Computed values

Ta₅Co (No. 123) by PBEsol+SOC -> electronic density of states near the Fermi level (within about 0.2 eV) 1.002 states/eV per atom
In3O (P6322) by LDA -> electronic density of states near the Fermi level (within about 0.2 eV) 0.214 states/eV per atom
CoPd₅ (No. 155) by PBEsol+SOC -> electronic density of states near the Fermi level (within about 0.2 eV) 1.385 states/eV per atom, maximum atom-resolved spin moment 2.157 μB, magnitude of the largest atomic orbital magnetic moment 0.123 μB
Nb₂VMo (No. 123) by PBEsol -> electronic density of states near the Fermi level (within about 0.2 eV) 1.165 states/eV per atom, average band velocity magnitude at E_F 4.660 10⁵ m/s, isotropic shear modulus μ (Hill approximation) 42.36 GPa, VRH Young's modulus 119.0 GPa, single-crystal elastic constant C11 324.6 GPa, single-crystal elastic constant C12 146.6 GPa
TiNi₂Al₃ (No. 123) by MS2 -> electronic density of states near the Fermi level (within about 0.2 eV) 0.524 states/eV per atom
YZnGa (No. 44) by PBEsol -> electronic density of states near the Fermi level (within about 0.2 eV) 0.629 states/eV per atom
YIr₂Zn₃ (No. 191) by vdW-DF-cx -> electronic density of states near the Fermi level (within about 0.2 eV) 0.913 states/eV per atom
tetragonal VIr by TASK -> electronic density of states near the Fermi level (within about 0.2 eV) 1.015 states/eV per atom, average band velocity magnitude at E_F 4.648 10⁵ m/s
HfNbS₂Te₂ (No. 156) by HSE06 -> electronic density of states near the Fermi level (within about 0.2 eV) 0.477 states/eV per atom
Y₂ZnIn (No. 123), +1.2% [001] uniaxial strain by PBEsol+SOC -> electronic density of states near the Fermi level (within about 0.2 eV) 0.751 states/eV per atom, average band velocity magnitude at E_F 3.144 10⁵ m/s
Y₅SbP₄ (No. 71), [010]–[001] shear strain: +4.5% by r2SCAN+rVV10+SOC -> electronic density of states near the Fermi level (within about 0.2 eV) 0.102 states/eV per atom
ScPdNiIn (No. 216) by LDA -> electronic density of states near the Fermi level (within about 0.2 eV) 0.541 states/eV per atom, average band velocity magnitude at E_F 5.591 10⁵ m/s
Fe5Pt4Ni (Pmmm), +2.4% biaxial strain in the (001) plane by r2SCAN -> electronic density of states near the Fermi level (within about 0.2 eV) 0.630 states/eV per atom, spin polarisation of the electronic states near the Fermi level -56.62 %, maximum atom-resolved spin moment 3.317 μB, energy relative to the unstrained structure 17.70 meV per atom, ⟨σ_∥⟩ (tension positive) 8.443 GPa
Ba2RuPbS6 (P4/mmm), at 2 GPa by r2SCAN -> electronic density of states near the Fermi level (within about 0.2 eV) 0.374 states/eV per atom, maximum atom-resolved spin moment 1.988 μB
Sc₂Te, thin (100)-oriented layer, ≈8 Å thick, Sc → In substitution at the outermost Sc sites by HSE06 -> electronic density of states near the Fermi level (within about 0.2 eV) 0.422 states/eV per atom
GaAlNAs (P2221) by r2SCAN (remark: doubtful: the average over energy may be far from the value at the Fermi level itself, and can even change the other way) -> electronic density of states near the Fermi level (within about 0.2 eV) 0.146 states/eV per atom